Ce₄Pu₃O₁₂ [P-1] by r²SCAN+U → energy above hull 0.0 meV/atom, states at Fermi level 1.20 per eV per atom, unenhanced Sommerfeld coefficient 53.8 mJ/(mol K²), density 8.37 g/cm³, states at Fermi level with spin-orbit coupling 1.15 per eV per atom
Sc₃CuZn₃ [Imm2] by DFT-r2SCAN → energy above hull 59 meV/atom, cohesive energy 3.23 eV/atom, states at Fermi level 0.69 per eV per atom, unenhanced Sommerfeld coefficient 11.41 mJ/(mol K²), density 5.22 g/cm³
Hf₄Bi₃ [I-43d] by DFT-r2SCAN → energy above hull 121 meV/atom, cohesive energy 4.73 eV/atom, states at Fermi level 0.69 per eV per atom, unenhanced Sommerfeld coefficient 11.41 mJ/(mol K²), density 13.3 g/cm³, formation energy with spin-orbit coupling -0.085 eV/atom
Sr₂CoGe₂ [C2/m] by DFT-r2SCAN → energy above hull 153 meV/atom, cohesive energy 3.64 eV/atom, states at Fermi level 0.31 per eV per atom, unenhanced Sommerfeld coefficient 3.60 mJ/(mol K²), density 5.14 g/cm³
Sr2Pt6BP [R-3m] by DFT-r2SCAN → energy above hull 59 meV/atom, cohesive energy 5.52 eV/atom, states at Fermi level 0.32 per eV per atom, unenhanced Sommerfeld coefficient 7.5 mJ/(mol K²), density 12.88 g/cm³, formation energy with spin-orbit coupling -0.750 eV/atom
HfZr₂Pt₂ [P4/mbm] by DFT-r2SCAN → energy above hull 69 meV/atom, cohesive energy 6.74 eV/atom, states at Fermi level 1.05 per eV per atom, unenhanced Sommerfeld coefficient 12.30 mJ/(mol K²), density 12.63 g/cm³, formation energy with spin-orbit coupling -0.922 eV/atom
VMnRu [P3m1] by DFT-r2SCAN → energy above hull 43 meV/atom, cohesive energy 4.97 eV/atom, states at Fermi level 0.58 per eV per atom, unenhanced Sommerfeld coefficient 4.11 mJ/(mol K²), density 8.52 g/cm³
Y₇PtS₅ [Cmcm] by DFT-r2SCAN → energy above hull 2 meV/atom, cohesive energy 5.78 eV/atom, states at Fermi level 0.44 per eV per atom, unenhanced Sommerfeld coefficient 13.5 mJ/(mol K²), density 5.54 g/cm³, formation energy with spin-orbit coupling -1.981 eV/atom
Y2Mg3Zn3 [R3m] by DFT-r2SCAN → energy above hull 16 meV/atom, cohesive energy 2.51 eV/atom, states at Fermi level 0.35 per eV per atom, unenhanced Sommerfeld coefficient 6.56 mJ/(mol K²), density 4.49 g/cm³
MgAuZnGa [R3m] by DFT-r2SCAN → energy above hull 65 meV/atom, cohesive energy 2.63 eV/atom, states at Fermi level 0.26 per eV per atom, unenhanced Sommerfeld coefficient 2.48 mJ/(mol K²), density 8.16 g/cm³, formation energy with spin-orbit coupling -0.288 eV/atom
Y₃Ni₆Sn₅ [Immm] by DFT-r2SCAN → energy above hull 17 meV/atom, cohesive energy 4.56 eV/atom, states at Fermi level 0.79 per eV per atom, unenhanced Sommerfeld coefficient 26.2 mJ/(mol K²), density 7.90 g/cm³, formation energy with spin-orbit coupling -0.515 eV/atom
La₃GeP [Pmmn] by r²SCAN+rVV10 → energy above hull 65 meV/atom, cohesive energy 5.19 eV/atom, states at Fermi level 0.60 per eV per atom, unenhanced Sommerfeld coefficient 7.05 mJ/(mol K²), density 5.87 g/cm³